Formula, Symmetry, Case, Theory, Remark, Result
Be2SiC2, P42/nmc, -, r2SCAN, -, crystal density 2.83 g cm⁻³; cohesive energy (E_coh) 5.60 eV per atom
Al2VTi3, Cmmm, -, r2SCAN, -, enthalpy of formation -0.32 eV per atom
monoclinic Al13Co4, C2/m, -, r2SCAN, -, stiffness coefficient c11 258 GPa; stiffness coefficient c12 93.8 GPa; stiffness coefficient c13 68.0 GPa; stiffness coefficient c22 216 GPa; stiffness coefficient c23 65.1 GPa; stiffness coefficient c33 262 GPa
Rh2GeS5, Pnnm, -, r²SCAN+rVV10, -, crystal density 5.11 g cm⁻³; signed distance to the hull of all other phases (positive above) 160 meV atom⁻¹; cohesive energy (E_coh) 4.28 eV per atom; N(E_F) 0.60 per eV per atom
ZrTl2I4Cl2, C2/m, -, HSE06, -, calculated bandgap 2.53 eV
AgAsS3, Pnma, -, r²SCAN+rVV10, -, average volume per atom 24.3 Å³/atom
LaGaN, Cmcm, (101) surface, r²SCAN+rVV10, -, surface energy σ 0.95 J/m2
ZnNiAs, P4/nmm, -, RPA@r²SCAN, -, enthalpy of formation -0.27 eV per atom
Pb5SnS2Se4, C2/m, -, PET-MAD-S 1.6 (machine-learned potential), -, wavenumber of the lowest-lying optical phonon at the Brillouin zone centre (negative if imaginary) 23.85 cm^-1
NaSbO2, C2/c, -, r2SCAN, -, enthalpy of formation -1.68 eV per atom
NiHf6Se2(10-10) surface, P-62m, 6.3 Å slab, PBEsol, -, workfunction 3.84 eV
Pb0.75Cr0.25S, Fm-3m, random alloy, r²SCAN+rVV10, -, enthalpy of formation -0.64 eV per atom
TaNiCu4, F-43m, on the lattice of TaPtCu4, HISS, -, wavenumber of the lowest-lying optical phonon at the Brillouin zone centre (negative if imaginary) 75.07 cm^-1
Bi2In3Ba, C2/m, -, r²SCAN+rVV10, -, 5p orbital population per Ba atom (occupied states) 6.0; normalized first moment of the occupied Ba 5p projected density of states about E_F -14.13 eV; 5s orbital population per In atom (occupied states) 1.4; normalized first moment of the occupied In 5s projected density of states about E_F -4.76 eV; 5p orbital population per In atom (occupied states) 1.8; 6s orbital population per Bi atom (occupied states) 1.8
Tl3Dy5, P63/mcm, -, r2SCAN, -, "mean ε2 over 800–2500 nm (interband only, no Drude term) 27"
tavorite lithium cobalt fluorosulfate, -, for T = 600 K, r²SCAN+U, -, κ_L ∥ a (within one 100 nm grain) 1.6 W/(m·K); intragranular κ_lat along the b axis (grain size 100 nm) 1.8 W/(m·K); grain-interior phonon thermal conductivity parallel to c at 100 nm grain size 1.5 W/(m·K)
Ag2Ba3Te4, C2/m, -, HSE06 + SOC, -, electrical conductivity per relaxation time σ/τ of the undoped material at 900 K 7.7e-05 ×10¹⁸ per Ω m s
BaCaGa4O8, Imm2, "Ga vacancy, in the growth that favours it most", r²SCAN with HSE06 band edges, -, formation energy at the VBM for charge state +3 1.27 eV; formation energy at the VBM for charge state +2 1.82 eV; formation energy at the VBM for charge state +1 3.02 eV; formation energy at the VBM for charge state 0 5.39 eV; formation energy at the VBM for charge state -1 7.48 eV; formation energy at the VBM for charge state -2 10.32 eV
HgBeTe2, Cm, -, HSE06 + SOC, -, electrical conductivity per relaxation time σ/τ of the undoped material at 900 K 0.0011 ×10¹⁸ per Ω m s
Pu2MgTl3S6, C2/m, -, r²SCAN+rVV10, -, enthalpy of formation -1.35 eV per atom
Ba2SiN2, Cmce, -, r²SCAN + SOC, "The undoped crystal's own electrons and holes change the coefficient by 10 μV/K or more up to 10²⁰ per cm³ at 300 K, up to 10²⁰ at 600 K and up to 10²¹ at 900 K, and the second set's often at heavier doping and lower temperature too. Those values, of which some even have their sign reversed, hang on the overlap, and on giving electrons and holes the same relaxation time. r2SCAN can close a real gap", "undoped electrical conductivity over relaxation time along the a axis at room temperature 25 ×10¹⁸ per Ω m s; undoped electrical conductivity over relaxation time along the a axis at 600 K 49 ×10¹⁸ per Ω m s; undoped electrical conductivity over relaxation time along the a axis at 900 K 67 ×10¹⁸ per Ω m s; σ_b/τ (undoped, 300 K) 2.0 ×10¹⁸ per Ω m s; σ_b/τ (undoped, 600 K) 2.6 ×10¹⁸ per Ω m s; σ_b/τ (undoped, 900 K) 3.1 ×10¹⁸ per Ω m s"
SrBiS2F, P4/nmm, -, r²SCAN + SOC, "The undoped crystal's own electrons and holes change the coefficient by 10 μV/K or more up to 10¹⁸ per cm³ at 600 K and up to 10¹⁹ at 900 K, and the second set's often at heavier doping and lower temperature too. Those values, of which some even have their sign reversed, hang on the gap, and on giving electrons and holes the same relaxation time. r2SCAN usually makes a gap too narrow. HSE06 gives these bands a gap of 0.70 eV", electrical conductivity per relaxation time σ/τ of the undoped material at room temperature 0.00053 ×10¹⁸ per Ω m s; electrical conductivity per relaxation time σ/τ of the undoped material at 600 K 0.14 ×10¹⁸ per Ω m s; electrical conductivity per relaxation time σ/τ of the undoped material at 900 K 1.0 ×10¹⁸ per Ω m s
ZnTa2O6, P42/mnm, -, r2SCAN, -, enthalpy of formation -2.78 eV per atom
Tl2HfB2O6, R-3m, -, HSE06, -, calculated smallest valence-to-conduction band separation at the same k-point 4.82 eV; calculated E_g (with SOC) 4.52 eV; calculated direct band gap with SOC 4.64 eV
magnesium tetraboride, Pnma, -, Boltzmann equation in the hybrid HSE06, -, "coherence (tunnelling) conductivity normalised to total κ_L at room temperature (HSE06 + BTE) 3.62 %; κ_ph anisotropy ratio (max/min, 300 K, HSE06-BTE) 1.35; phonon thermal conductivity κ_ph in the direction where it is lowest, from the Boltzmann equation with HSE06 at room temperature 13.16 W/(m·K); HSE06 mean relative line width of the phonon modes at room temperature from the Peierls-Boltzmann equation 1.07 %; κ_l,avg (HSE06, T = 300 K) 14.97 W/(m·K)"
PaTb3K3S8, R-3m, -, r²SCAN+rVV10, -, conduction-band effective mass parallel to the ab plane 0.83 m_0; m_e* along c 0.91 m_0
V3Si/3C-SiC (100) Schottky junction, -, -, r2SCAN, -, interfacial energy 2.04 J/m2
lanthanum indate, P63/mmc, p-type conduction, r²SCAN + SOC, -, Seebeck coefficient α for a doping density of 1e+18/cm³ at 600 K 874 μV K⁻¹; Seebeck coefficient α for a doping density of 1e+19/cm³ at 600 K 675 μV K⁻¹; Seebeck coefficient α for a doping density of 1e+20/cm³ at 600 K 477 μV K⁻¹; Seebeck coefficient α for a doping density of 1e+21/cm³ at 600 K 278 μV K⁻¹
Mg3Nb2O8, Cmce, "Li on Mg's site, site 8e at 0.25 0.13 0.25", r²SCAN with HSE06 band edges, further charges may be stable, (0/-) acceptor level above the valence band 1.18 eV; (0/-) acceptor level below the conduction band 4.93 eV
ZrBaTe3, Pnma, -, r2SCAN, -, bulk elastic modulus 35 GPa
C14H14Cl2N2O4Pt, C2/c, -, r²SCAN+rVV10, -, abs(C_Q) for Cl 39.5 MHz; highest nuclear quadrupole resonance frequency of chlorine 19.8 MHz
Ca4NH5, Immm, -, HSE06, -, calculated bandgap 2.45 eV